Ti4CuRh (space group P4/mmm)
functional: r²SCAN
volume of the conventional unit cell: 92.03 Å³
number of formula units Z: 1

Cu7 F12 Sr1 (space group Im-3, #204)
functional: r²SCAN
unit cell volume (Z = 2): 474.4 Å³
volume per atom: 11.86 Å³

N3 Nb1 Ti1 W1 (space group P-6, #174)
functional: r²SCAN
unit cell volume: 60.96 Å³
number of atoms in the cell: 6

Mg8 N16 Sn7 Ti1 (space group P1, #1)
functional: r²SCAN
cell volume (Z = 1): 440.0 Å³
volume per atom: 13.75 Å³

chalcopyrite ZnSnAs2 (space group I-42d)
functional: PBE0
cell volume: 406.7 Å³
number of atoms in the cell: 16

Ta6Au7C4 (space group R-3m)
functional: r²SCAN
unit cell volume (hexagonal axes): 758.9 Å³
number of atoms in the cell: 51

Ag1 Cu1 Si2 Sr1 (space group I-4m2, #119)
functional: r2SCAN+SOC
cell volume V: 187.6 Å³
number of atoms in the cell: 10
volume per atom: 18.76 Å³

Hg2 Se1 Te1 (space group P3m1, #156)
functional: HISS+SOC
conventional cell volume: 376.5 Å³
number of formula units Z: 3